Simulation summary

1. La₅Al₁₁ (Imm2, #44): DFT-r2SCAN unit cell volume (Z = 2) 818.2 Å³
2. CeH2P2O6 (P-3m1): rVV10 unit cell volume (11 atoms) 154.1 Å³
3. La₃Ni₂Au₂ (C2/m, #12): DFT-PBEsol unit cell volume (Z = 2) 321.9 Å³
4. In₂GaAlO₄ (P3̄m1, #164): DFT (LDA) unit cell volume 95.44 Å³, number of atoms in the cell 8, volume per atom 11.93 Å³
5. Ca₄ZnHg₃As₄ (P1, #1): DFT-r2SCAN unit cell volume 299.6 Å³, number of formula units Z 1
6. TcAl2 (P-1): DFT-r2SCAN unit cell volume 170.6 Å³, number of formula units Z 4
7. moissanite-6H (silicon carbide): Tersoff (force field) unit cell volume (Z = 6) 121.0 Å³, volume per atom 10.09 Å³
8. CaSn₃Se₂S₂ (P4/mmm, #123): PET-MAD-S 1.6 (machine-learned potential) unit cell volume (8 atoms) 206.9 Å³
9. rutile titanium dioxide (P4₂/mnm, #136): DFT-PBEsol unit cell volume 62.11 Å³, number of atoms in the cell 6, volume per atom 10.35 Å³
10. BaHgPb (P6₃/mmc, #194): DFT-r2SCAN unit cell volume 213.8 Å³, number of atoms in the cell 6, volume per atom 35.64 Å³
11. CuAl4 (I4/m): DFT-PBEsol unit cell volume 150.4 Å³, number of atoms in the cell 10
12. TaPd4 (I4/m): SOGGA11 unit cell volume (10 atoms) 155.4 Å³
13. Cs₂LiGaCl₆ (Fm3̄m, #225): DFT-PBE unit cell volume 1105 Å³, number of atoms in the cell 40
14. D022 niobium trialuminide (I4/mmm, #139): PBE+rVV10L unit cell volume (8 atoms) 127.3 Å³
15. AuAlSe₂ (C2/m, #12): PBEsol+D3(BJ) unit cell volume 175.6 Å³, number of formula units Z 2
16. Ba₂BiNbO₆ (R3̄, #148): DFT-HSE06 unit cell volume (hexagonal axes) 469.2 Å³, number of formula units Z 3